Formula	Space group	Case	Method	Mean IS (vs. metallic Ru) [mm/s]
Nb3Ru3Pd2	Pmmm	99Ru Mössbauer resonance	DFT (r2SCAN)	-0.03
FeRu3O6	Cmmm	99Ru Mössbauer resonance	DFT (r2SCAN)	-0.35